DFT results

DFT (r2SCAN) predicts that orthorhombic In2O3 [Pnma] (remark: has imaginary modes) has a most imaginary phonon frequency of -133 cm-1, a highest phonon frequency of 649 cm-1 and a highest longitudinal phonon frequency at gamma of 649 cm-1. DFT (r2SCAN) gives trigonal BaPdRuO6 [P312] (remark: has imaginary modes) a most imaginary phonon frequency of -117 cm-1.